When MoPd4 (space group I4/m, #87) is calculated with r2SCAN meta-GGA, the cell volume V is 148.7 Å³ and the number of formula units Z is 2.
When Eu2Lu4Zn3Al3 (space group I4/mmm, #139) is calculated with r2SCAN meta-GGA, the conventional cell volume (Z = 2) is 549.6 Å³ and the volume per atom is 22.90 Å³.
When cadmium orthovanadate (space group C2/m, #12) is calculated with r2SCAN meta-GGA, the volume of the conventional unit cell (26 atoms) is 337.5 Å³.
When Lu3In (space group Pm-3m, #221) is calculated with r2SCAN meta-GGA, the unit cell volume is 104.7 Å³, the number of formula units Z is 1 and the volume per atom is 26.18 Å³.
When La2CuAu4Al3 (space group P-4m2) is calculated with r2SCAN meta-GGA, the cell volume (10 atoms) is 205.8 Å³.
We ran GFN1-xTB (tight binding) on GaAlAs2 (space group P3m1, #156) and found that its cell volume is 91.22 Å³ and its number of formula units Z is 1.
We ran DFT (PBEsol) on MgCdZnSe3 (space group Cm, #8) and found that its unit-cell volume is 305.1 Å³, its number of formula units Z is 2 and its volume per atom is 25.43 Å³.
We ran EAM (force field) on Fe2Ni3Cu (space group P4/mmm, #123) and found that its conventional cell volume (6 atoms) is 68.15 Å³.
We ran GFN1-xTB (tight binding) on RuCo3Si8 (space group Cmmm) and found that its conventional cell volume (Z = 2) is 344.9 Å³ and its volume per atom is 14.37 Å³.
When C4H24B2MgN4 (space group P2_12_12, #18) is calculated with r2SCAN+rVV10, the unit cell volume (Z = 2) is 525.0 Å³.
We ran DFT (PBE) on ScY2Zn8In (space group Pmm2, #25) and found that its unit cell volume is 229.3 Å³ and its number of atoms in the cell is 12.
When AlInB2Sb3As (space group Cm, #8) is calculated with r2SCAN+rVV10, the unit cell volume is 738.8 Å³, the number of formula units Z is 4 and the volume per atom is 23.09 Å³.
We ran rev-vdW-DF2 on ZrNb2WS8 (space group Pmm2, #25) and found that its volume of the unit cell is 235.9 Å³ and its number of formula units Z is 1.
When In5AsSb4 (space group Cm, #8) is calculated with r2SCAN+SOC, the unit cell volume is 675.6 Å³ and the number of formula units Z is 2.
When Cu2SO4 (space group P-421c) is calculated with r2SCAN+D4, the cell volume (Z = 2) is 174.3 Å³ and the volume per atom is 12.45 Å³.
When TiAu8 (space group I4/mmm) is calculated with DFT (PBEsol), the unit cell volume (18 atoms) is 303.2 Å³.
We ran PET-OMat-S (machine-learned potential) on AgCrZrS4 (space group P2/m, #10) and found that its volume of the conventional unit cell is 144.9 Å³ and its number of atoms in the cell is 7.
When Cs2KRuO4 (space group I-4) is calculated with r2SCAN meta-GGA, the conventional cell volume is 355.2 Å³ and the number of atoms in the cell is 16.
When BaAuO2 (space group C2/m, #12) is calculated with r2SCAN meta-GGA, the cell volume V is 288.8 Å³ and the number of atoms in the cell is 16.
When BaScCuSe3 (space group P21/m) is calculated with r2SCAN meta-GGA, the cell volume is 301.7 Å³ and the number of formula units Z is 2.
We ran r2SCAN0 on PdGa7Rh8F48 (space group P-1, #2) and found that its volume of the conventional unit cell is 741.8 Å³ and its number of formula units Z is 1.
When TaCl2I2 (space group Immm, #71) is calculated with PET-OMAD-S+D3(BJ) (machine-learned potential), the volume of the unit cell is 547.9 Å³ and the number of atoms in the cell is 20.
When Pt7Au (space group Fm-3m, #225) is calculated with HSE06 hybrid DFT, the unit cell volume is 492.6 Å³ and the number of atoms in the cell is 32.
When Na4FeO3 (space group Cm, #8) is calculated with r2SCAN meta-GGA, the unit cell volume (16 atoms) is 219.4 Å³.
When SnGe4Si (space group P3m1) is calculated with DFT (PBE), the volume of the unit cell (12 atoms) is 303.4 Å³.
We ran r2SCAN meta-GGA on SrCu3Si2 (space group P6_3/mmc, #194) and found that its volume of the conventional unit cell (Z = 2) is 202.4 Å³ and its volume per atom is 16.87 Å³.
When ZrTiMoN3 (space group P312, #149) is calculated with HSE06 hybrid DFT, the conventional cell volume is 125.7 Å³ and the number of formula units Z is 2.
When rock-salt cadmium(II) sulfide is calculated with r2SCAN meta-GGA, the volume of the conventional unit cell (8 atoms) is 163.1 Å³ and the volume per atom is 20.38 Å³.
When Mg3PdIn (space group C2/m) is calculated with DFT (PBEsol), the unit cell volume is 406.1 Å³ and the number of atoms in the cell is 20.
We ran DFT (PBEsol) on Ir2Co3Ni (space group C2/m) and found that its unit cell volume is 141.6 Å³ and its number of atoms in the cell is 12.
When PtCu2Al (space group P2/m, #10) is calculated with revTPSS, the conventional cell volume is 51.90 Å³ and the number of formula units Z is 1.
When RbKPbS2 (space group C2/m, #12) is calculated with r2SCAN+rVV10, the unit cell volume (Z = 4) is 752.4 Å³ and the volume per atom is 37.62 Å³.